DFT results

Calculations on the (102) facet of Pt2TiMg (space group P4/mmm) with r2SCAN (remark: on (102), C next to Ti, H to Pt) yield an energy of dissociatively adsorbed CH4 with adjacent fragments, using the r²SCAN functional of -0.37 eV.